At the r²SCAN level, Fe$_{4}$NbSn (F$\bar{4}$3m, cubic) shows a shear modulus of 83.6 GPa, a Young's modulus of 214 GPa, a Poisson ratio of 0.28, a density of 8.53 g/cm³, a hydrostatic bulk modulus of 161 GPa and a universal anisotropy index of 0.18.
According to r2SCAN+rVV10, C$_{4}$H$_{12}$Cl$_{4}$N$_{2}$Pt (Cmce, orthorhombic) has a shear modulus of 6.1 GPa, a Young's modulus of 16.4 GPa, a Poisson ratio of 0.36, a density of 2.72 g/cm³, a hydrostatic bulk modulus of 18.7 GPa and a universal anisotropy index of 4.4.
At the r2SCAN+rVV10 level, CdAlSbTe (Pmn21) shows a shear modulus of 21 GPa and a Young's modulus of 55 GPa.
At the r²SCAN level, SrReH9 (P63/mmc) shows a shear modulus of 20.7 GPa, a Young's modulus of 52.9 GPa, a Poisson ratio of 0.27, a density of 4.70 g/cm³, a hydrostatic bulk modulus of 38.5 GPa and a universal anisotropy index of 0.23.
At the r²SCAN level, BaCo$_{2}$N$_{2}$ (I4/mcm, tetragonal) shows a shear modulus of 30 GPa and a Young's modulus of 81 GPa.
According to r²SCAN, Cu$_{2}$Ga$_{2}$MgY (P$\bar{3}$m1, trigonal) has a shear modulus of 51.8 GPa, a Young's modulus of 130 GPa, a Poisson ratio of 0.26, a density of 6.06 g/cm³, a hydrostatic bulk modulus of 86.8 GPa and a universal anisotropy index of 0.24.
At the r²SCAN level, NiPtW (Imm2, orthorhombic) shows a shear modulus of 126 GPa, a Young's modulus of 331 GPa, a Poisson ratio of 0.31, a density of 17.6 g/cm³, a hydrostatic bulk modulus of 297 GPa and a universal anisotropy index of 0.89.
At the r²SCAN level, FePZr (P4/nmm, tetragonal) shows a shear modulus of 97.3 GPa, a Young's modulus of 244 GPa, a Poisson ratio of 0.26, a density of 6.67 g/cm³, a hydrostatic bulk modulus of 166 GPa and a universal anisotropy index of 0.66.
According to r²SCAN, CmPd3 (Pm-3m) has a shear modulus of 55.4 GPa, a Young's modulus of 146 GPa, a Poisson ratio of 0.32, a density of 13.3 g/cm³, a hydrostatic bulk modulus of 134 GPa and a universal anisotropy index of 0.21.
At the r²SCAN level, Zr3CuAl3Ge2 (P-62m) shows a shear modulus of 74.0 GPa, a Young's modulus of 186 GPa, a Poisson ratio of 0.26, a density of 6.10 g/cm³, a hydrostatic bulk modulus of 129 GPa and a universal anisotropy index of 0.34.
According to r²SCAN, Mg$_{14}$ScY (Cm, monoclinic) has a shear modulus of 21 GPa and a Young's modulus of 54 GPa.
At the r2SCAN+rVV10 level, tetragonal Ag2HgSnTe4 (I-42m, tetragonal) shows a shear modulus of 13 GPa and a Young's modulus of 34 GPa.
According to r²SCAN, AsCaNi (P$\bar{6}$m2, hexagonal) has a shear modulus of 42.3 GPa, a Young's modulus of 108 GPa, a Poisson ratio of 0.28, a density of 4.98 g/cm³, a hydrostatic bulk modulus of 76.6 GPa and a universal anisotropy index of 0.35.
According to r²SCAN, L12 NbZn3 (Pm-3m) has a shear modulus of 80.9 GPa, a Young's modulus of 203 GPa, a Poisson ratio of 0.25, a density of 8.08 g/cm³, a hydrostatic bulk modulus of 137 GPa and a universal anisotropy index of 0.31.
According to r2SCAN+rVV10, Ga$_{3}$Se (R$\bar{3}$m, rhombohedral) has a shear modulus of 32 GPa and a Young's modulus of 81 GPa.
At the PBEsol level, orthorhombic CeCrN2 (Pnma, orthorhombic) shows a shear modulus of 117 GPa and a Young's modulus of 296 GPa.